First-principles data

orthorhombic WMoIrCo (Pmmm, no. 47), -1.2% biaxial strain in the (001) plane / DFT-r2SCAN / lowest ω_opt(Γ) (< 0 if imaginary): 127.8 cm-1
BaSr2GaO4F (I4/mcm) / SevenNet-l3i5+D3(BJ) (machine-learned potential) / lowest ω_opt(Γ) (< 0 if imaginary): 78.49 cm-1
tetragonal ZrVRu2 (P4/mmm, no. 123) / DFT-PBEsol / lowest ω_opt(Γ) (< 0 if imaginary): 125.6 cm-1
tetragonal ordered Zn0.25Cd0.75S (I-42m, no. 121) / DFT-PBEsol / lowest ω_opt(Γ) (< 0 if imaginary): 57.80 cm-1
zinc blende BP (F-43m, no. 216), -2.4% uniaxial strain along [001] / DFT-HSE06 / lowest ω_opt(Γ) (< 0 if imaginary): 853.6 cm-1
monoclinic BSCl (P21/m, no. 11) / rev-vdW-DF2 / lowest ω_opt(Γ) (< 0 if imaginary): 91.13 cm-1
tetragonal NbRuSi2 (P4/nmm, no. 129) / DFT-PBEsol / lowest ω_opt(Γ) (< 0 if imaginary): 119.2 cm-1
rhombohedral RbIn2BiI6 (R3, no. 146) / PET-MAD-S 1.6 (machine-learned potential) / lowest ω_opt(Γ) (< 0 if imaginary): 22.11 cm-1
orthorhombic AlIn2N2P (Imm2, no. 44) / SevenNet-l3i5 (machine-learned potential) / lowest ω_opt(Γ) (< 0 if imaginary): 90.29 cm-1
Mg2SiSe4 (I-42m) / DFT-r2SCAN / lowest ω_opt(Γ) (< 0 if imaginary): 64.12 cm-1 / average electronic part of the relative permittivity: 4.560 / orientationally averaged refractive index in the long-wavelength limit: 2.135 / linear birefringence (e-ray index minus o-ray index): 0.013
monoclinic ordered CaSn0.5Ge0.5S2 (P2/m, no. 10) / SevenNet-l3i5 (machine-learned potential) / lowest ω_opt(Γ) (< 0 if imaginary): -69.60 cm-1
trigonal LaTiBiO6 (P312, no. 149) / DFT-r2SCAN / lowest ω_opt(Γ) (< 0 if imaginary): 77.27 cm-1